{"compound": "Bi2O2Se", "space_group": "I4/mmm", "system": "holes in the valence band", "method": "PBEsol on HSE06 bands with spin–orbit coupling", "remark": "The mobility isn't shown to be converged with the carriers' mesh of wavevectors; Its two meshes differ by a factor of 1.5 or more, so the mobility and what follows from it may be far off; The power factor isn't converged with the carriers' mesh of wavevectors", "300 K effective density of states of the band [×10¹⁹ per cm³]": 20, "modelled thermoelectric power at 1 × 10¹⁸ carriers/cm³ and 300 K [μV/K]": 590, "modeled maximum power factor at 300 K [μW/(cm K²)]": 11, "high-frequency dielectric constant ε_∞": 10.9, "energy of the highest-frequency phonon mode [meV]": 62}